r²SCAN gives K3Li2IO6 (space group C2/m) an average partial charge on potassium by Bader partitioning of 0.85 e, an average partial charge on lithium by Bader partitioning of 0.89 e, an average partial charge on iodine by Bader partitioning of 3.56 e and an average partial charge on oxygen by Bader partitioning of -1.31 e.

r²SCAN predicts that CaNi₂Sb (space group #166) has an average partial charge on calcium by Bader partitioning of 1.41 e, an average partial charge on nickel by Bader partitioning of -0.47 e and an average partial charge on antimony by Bader partitioning of -0.46 e.

r2SCAN+rVV10 gives C₈H₁₄O₈ (space group #2) an average partial charge on carbon by Bader partitioning of 0.80 e, an average partial charge on hydrogen by Bader partitioning of 0.24 e and an average partial charge on oxygen by Bader partitioning of -1.22 e.

r2SCAN+U gives K3UBr6 (space group P21/c) an average partial charge on potassium by Bader partitioning of 0.86 e, an average partial charge on uranium by Bader partitioning of 2.03 e and an average partial charge on bromine by Bader partitioning of -0.77 e.

r2SCAN+rVV10 gives C₁₃H₁₂O₂ (space group #2) an average partial charge on carbon by Bader partitioning of 0.08 e, an average partial charge on hydrogen by Bader partitioning of 0.11 e and an average partial charge on oxygen by Bader partitioning of -1.20 e.

r²SCAN gives BaCuP (space group #109) an average partial charge on barium by Bader partitioning of 1.29 e, an average partial charge on copper by Bader partitioning of 0.01 e and an average partial charge on phosphorus by Bader partitioning of -1.29 e.

r²SCAN gives Li₂NpPuN₄ (space group #119) an average partial charge on lithium by Bader partitioning of 0.88 e, an average partial charge on neptunium by Bader partitioning of 2.32 e, an average partial charge on plutonium by Bader partitioning of 2.10 e and an average partial charge on nitrogen by Bader partitioning of -1.55 e.

r2SCAN+U gives Cu₂Te₂O₅Br₂ (space group #81) an average partial charge on copper by Bader partitioning of 1.14 e, an average partial charge on tellurium by Bader partitioning of 2.39 e, an average partial charge on bromine by Bader partitioning of -0.54 e and an average partial charge on oxygen by Bader partitioning of -1.20 e.

r²SCAN predicts that SrZnGaGe₂ (space group #119) has an average partial charge on strontium by Bader partitioning of 1.41 e, an average partial charge on zinc by Bader partitioning of 0.05 e, an average partial charge on gallium by Bader partitioning of -0.05 e and an average partial charge on germanium by Bader partitioning of -0.71 e.

r²SCAN predicts that FePd4CuGa2 (space group P4/mmm) has an average partial charge on iron by Bader partitioning of 0.70 e, an average partial charge on palladium by Bader partitioning of -0.51 e, an average partial charge on copper by Bader partitioning of 0.22 e and an average partial charge on gallium by Bader partitioning of 0.57 e.

r²SCAN gives Zr₅Te (space group #12) an average partial charge on zirconium by Bader partitioning of 0.28 e and an average partial charge on tellurium by Bader partitioning of -1.39 e.

r²SCAN predicts that HfFe (space group Pm-3m) has an average partial charge on hafnium by Bader partitioning of 1.29 e and an average partial charge on iron by Bader partitioning of -1.29 e.

r²SCAN predicts that Ru4ZnAl5 (space group P4/mmm) has an average partial charge on ruthenium by Bader partitioning of -2.25 e, an average partial charge on zinc by Bader partitioning of -0.62 e and an average partial charge on aluminum by Bader partitioning of 1.92 e.

r2SCAN+rVV10 predicts that Fr2YCuBr6 (space group Fm-3m) has an average partial charge on francium by Bader partitioning of 0.86 e, an average partial charge on yttrium by Bader partitioning of 2.06 e, an average partial charge on copper by Bader partitioning of 0.64 e and an average partial charge on bromine by Bader partitioning of -0.74 e.

r²SCAN gives YAuSi₂ (space group #11) an average partial charge on yttrium by Bader partitioning of 1.71 e, an average partial charge on gold by Bader partitioning of -1.36 e and an average partial charge on silicon by Bader partitioning of -0.18 e.

r²SCAN predicts that FeCo2Ni (space group P4/mmm) has an average partial charge on iron by Bader partitioning of 0.37 e, an average partial charge on cobalt by Bader partitioning of -0.03 e and an average partial charge on nickel by Bader partitioning of -0.31 e.

r²SCAN gives BaCu₂Zn (space group #160) an average partial charge on barium by Bader partitioning of 1.14 e, an average partial charge on copper by Bader partitioning of -0.45 e and an average partial charge on zinc by Bader partitioning of -0.25 e.

r2SCAN+rVV10 gives C26H22CuN8O12 (space group P-1) an average partial charge on copper by Bader partitioning of 1.19 e, an average partial charge on carbon by Bader partitioning of 0.70 e, an average partial charge on oxygen by Bader partitioning of -1.25 e, an average partial charge on nitrogen by Bader partitioning of -1.32 e and an average partial charge on hydrogen by Bader partitioning of 0.28 e.

r²SCAN gives YCo₆P₄ (space group #187) an average partial charge on yttrium by Bader partitioning of 1.71 e, an average partial charge on cobalt by Bader partitioning of 0.15 e and an average partial charge on phosphorus by Bader partitioning of -0.65 e.

r²SCAN gives AgAu₅Zn₂ (space group #71) an average partial charge on silver by Bader partitioning of 0.17 e, an average partial charge on gold by Bader partitioning of -0.26 e and an average partial charge on zinc by Bader partitioning of 0.56 e.

r²SCAN predicts that FePt₂ (space group #189) has an average partial charge on iron by Bader partitioning of 0.88 e and an average partial charge on platinum by Bader partitioning of -0.44 e.

r2SCAN+U predicts that ZnMnSn₂O₆ (space group #146) has an average partial charge on zinc by Bader partitioning of 1.38 e, an average partial charge on manganese by Bader partitioning of 1.55 e, an average partial charge on tin by Bader partitioning of 2.52 e and an average partial charge on oxygen by Bader partitioning of -1.33 e.

r2SCAN+rVV10 gives KLi₂AcCl₆ (space group #146) an average partial charge on potassium by Bader partitioning of 0.87 e, an average partial charge on lithium by Bader partitioning of 0.91 e, an average partial charge on actinium by Bader partitioning of 2.29 e and an average partial charge on chlorine by Bader partitioning of -0.83 e.

r2SCAN+U gives CuZnW₂O₈ (space group #1) an average partial charge on copper by Bader partitioning of 1.35 e, an average partial charge on zinc by Bader partitioning of 1.45 e, an average partial charge on tungsten by Bader partitioning of 3.17 e and an average partial charge on oxygen by Bader partitioning of -1.14 e.